{"compound": "YZr4N4", "space_group": "I4/m", "method": "G0W0 from r2SCAN", "G0W0 electron lifetime at 2 eV [fs]": 7.6, "G0W0 electron inelastic scattering length at 2 eV [nm]": 3.5, "G0W0 electron inelastic scattering length at 5 eV [nm]": 0.6, "G0W0 quasiparticle lifetime of holes 2 eV below the Fermi level [fs]": 4.3, "hole IMFP at 2 eV (G0W0) [nm]": 1.5}